With r2SCAN shifted to the HSE06 gap, we obtain for NaCd₂PuO₆ [No. 146] a n(0) of 2.20, an optical dielectric constant of 4.84, an index of refraction n for 589 nm light of 2.35, a long-wavelength birefringence of 0.045, an optical anisotropy Δn (589 nm) of 0.058 and a reciprocal dispersive power of 8.9.

Calculations on In2ClF [P21/m] with r2SCAN+rVV10 shifted to the HSE06 gap yield a n(0) of 2.75, an optical dielectric constant of 7.59, an index of refraction n for 589 nm light of 3.39, a long-wavelength birefringence of 0.429, an optical anisotropy Δn (589 nm) of 1.244 and an optical absorption edge at 1 μm⁻¹ (direct transitions only) of 1.40 eV.

With r2SCAN+rVV10 shifted to the HSE06 gap, we obtain for Ba₂FeS₃ [No. 62] a n(0) of 2.25, an optical dielectric constant of 5.06, an index of refraction n for 589 nm light of 2.41, a long-wavelength birefringence of 0.052, an optical anisotropy Δn (589 nm) of 0.126 and an optical absorption edge at 1 μm⁻¹ (direct transitions only) of 2.47 eV.

With r2SCAN shifted to the HSE06 gap with spin–orbit coupling, we obtain for Rb₂NaBiBr₆ [No. 14] a n(0) of 1.95, an optical dielectric constant of 3.82, an index of refraction n for 589 nm light of 2.07, a long-wavelength birefringence of 0.009, an optical anisotropy Δn (589 nm) of 0.007 and a reciprocal dispersive power of 9.4.

With r2SCAN shifted to the HSE06 gap, we obtain for RbK3Cd2Sn2 [Pm] a n(0) of 3.37, an optical dielectric constant of 11.3, an index of refraction n for 589 nm light of 4.15, a long-wavelength birefringence of 0.811, an optical anisotropy Δn (589 nm) of 2.569 and an optical absorption edge at 1 μm⁻¹ (direct transitions only) of 0.68 eV.

With r2SCAN shifted to the HSE06 gap, we obtain for K₃ScNb₂O₈ [No. 164] a n(0) of 1.82, an optical dielectric constant of 3.29, an index of refraction n for 589 nm light of 1.85, a long-wavelength birefringence of 0.074, an optical anisotropy Δn (589 nm) of 0.078 and a reciprocal dispersive power of 38.

Calculations on ZnCo(PO₄)(OH) [No. 2] with r2SCAN+U shifted to the HSE06 gap yield a n(0) of 1.65, an optical dielectric constant of 2.73, an index of refraction n for 589 nm light of 1.67, a long-wavelength birefringence of 0.028, an optical anisotropy Δn (589 nm) of 0.030 and a reciprocal dispersive power of 53.

With r2SCAN+rVV10 shifted to the HSE06 gap, we obtain for C₅H₁₁N₂O₅P [No. 2] a n(0) of 1.66, an optical dielectric constant of 2.75, an index of refraction n for 589 nm light of 1.69, a long-wavelength birefringence of 0.331, an optical anisotropy Δn (589 nm) of 0.379 and a reciprocal dispersive power of 27.

With r2SCAN shifted to the HSE06 gap, we obtain for Zn₃GaAlSe₆ [No. 146] a n(0) of 2.46, an optical dielectric constant of 6.03, an index of refraction n for 589 nm light of 2.61, a long-wavelength birefringence of 0.022, an optical anisotropy Δn (589 nm) of 0.030 and an optical absorption edge at 1 μm⁻¹ (direct transitions only) of 2.67 eV.

With r2SCAN shifted to the HSE06 gap, we obtain for Rb₃AuPb₄ [No. 59] a n(0) of 3.68, an optical dielectric constant of 13.5, an index of refraction n for 589 nm light of 3.67, a long-wavelength birefringence of 1.229, an optical anisotropy Δn (589 nm) of 0.757 and an optical absorption edge at 1 μm⁻¹ (direct transitions only) of 0.95 eV.

With r2SCAN+rVV10 shifted to the HSE06 gap, we obtain for BaPb₂Te₃ [No. 71] a n(0) of 3.50, an optical dielectric constant of 12.2, an index of refraction n for 589 nm light of 5.17, a long-wavelength birefringence of 0.272, an optical anisotropy Δn (589 nm) of 1.623 and an optical absorption edge at 1 μm⁻¹ (direct transitions only) of 1.97 eV.

With r2SCAN+rVV10 shifted to the HSE06 gap, we obtain for KTlPb₂Cl₆ [No. 146] a n(0) of 1.94, an optical dielectric constant of 3.77, an index of refraction n for 589 nm light of 2.01, a long-wavelength birefringence of 0.040, an optical anisotropy Δn (589 nm) of 0.044 and a reciprocal dispersive power of 19.

Calculations on LiCoF₆ [No. 2] with r2SCAN+U shifted to the HSE06 gap yield a n(0) of 1.96, an optical dielectric constant of 3.86, an index of refraction n for 589 nm light of 2.13, a long-wavelength birefringence of 0.034, an optical anisotropy Δn (589 nm) of 0.057 and a reciprocal dispersive power of 6.2.

Calculations on MnP₂S₈ [No. 2] with r2SCAN+rVV10 shifted to the HSE06 gap yield a n(0) of 2.94, an optical dielectric constant of 8.67, an index of refraction n for 589 nm light of 3.05, a long-wavelength birefringence of 0.590, an optical anisotropy Δn (589 nm) of 0.981 and an optical absorption edge at 1 μm⁻¹ (direct transitions only) of 1.05 eV.

With r2SCAN+rVV10 shifted to the HSE06 gap, we obtain for NaTlReBr6 [P-31c] a n(0) of 2.08, an optical dielectric constant of 4.35, an index of refraction n for 589 nm light of 2.25, a long-wavelength birefringence of 0.019, an optical anisotropy Δn (589 nm) of 0.041 and an optical absorption edge at 1 μm⁻¹ (direct transitions only) of 2.49 eV.

With r2SCAN shifted to the HSE06 gap, we obtain for ordered LiNbSe₀.₅S₁.₅ [No. 156] a n(0) of 3.40, an optical dielectric constant of 11.6, an index of refraction n for 589 nm light of 4.47, a long-wavelength birefringence of 0.794, an optical anisotropy Δn (589 nm) of 1.746 and an optical absorption edge at 1 μm⁻¹ (direct transitions only) of 1.78 eV.

With r2SCAN+U+rVV10 shifted to the HSE06 gap, we obtain for PbMnIn₂I₆ [No. 146] a n(0) of 2.41, an optical dielectric constant of 5.78, an index of refraction n for 589 nm light of 2.62, a long-wavelength birefringence of 0.071, an optical anisotropy Δn (589 nm) of 0.096 and a reciprocal dispersive power of 7.6.

With r2SCAN shifted to the HSE06 gap, we obtain for KTi₂H₂F₁₁ [No. 2] a n(0) of 1.49, an optical dielectric constant of 2.21, an index of refraction n for 589 nm light of 1.50, a long-wavelength birefringence of 0.014, an optical anisotropy Δn (589 nm) of 0.015 and a reciprocal dispersive power of 50.

With r2SCAN shifted to the HSE06 gap, we obtain for Li2BaZrS4 [I-42m] a n(0) of 2.19, an optical dielectric constant of 4.82, an index of refraction n for 589 nm light of 2.30, a long-wavelength birefringence of 0.017, an optical anisotropy Δn (589 nm) of 0.022 and a reciprocal dispersive power of 16.

With r2SCAN+U shifted to the HSE06 gap, we obtain for SrCrSn(PO₄)₃ [No. 148] a n(0) of 1.67, an optical dielectric constant of 2.79, an index of refraction n for 589 nm light of 1.69, a long-wavelength birefringence of 0.023, an optical anisotropy Δn (589 nm) of 0.023 and a reciprocal dispersive power of 59.

Calculations on TbMnO₄ [No. 141] with r2SCAN+U shifted to the HSE06 gap yield a n(0) of 2.09, an optical dielectric constant of 4.39, an index of refraction n for 589 nm light of 2.17, a long-wavelength birefringence of 0.203, an optical anisotropy Δn (589 nm) of 0.232 and a reciprocal dispersive power of 17.

Calculations on Tl2MgSn2S6 [C2/m] with r2SCAN+rVV10 shifted to the HSE06 gap yield a n(0) of 2.69, an optical dielectric constant of 7.26, an index of refraction n for 589 nm light of 3.07, a long-wavelength birefringence of 0.230, an optical anisotropy Δn (589 nm) of 0.558 and an optical absorption edge at 1 μm⁻¹ (direct transitions only) of 2.19 eV.

Calculations on AlVMoO₇ [No. 62] with r2SCAN shifted to the HSE06 gap yield a n(0) of 1.95, an optical dielectric constant of 3.80, an index of refraction n for 589 nm light of 2.00, a long-wavelength birefringence of 0.057, an optical anisotropy Δn (589 nm) of 0.073 and a reciprocal dispersive power of 25.

With r2SCAN shifted to the HSE06 gap, we obtain for Li₄ErY₃Se₈ [No. 166] a n(0) of 2.46, an optical dielectric constant of 6.03, an index of refraction n for 589 nm light of 2.62, a long-wavelength birefringence of 0.099, an optical anisotropy Δn (589 nm) of 0.136 and an optical absorption edge at 1 μm⁻¹ (direct transitions only) of 3.54 eV.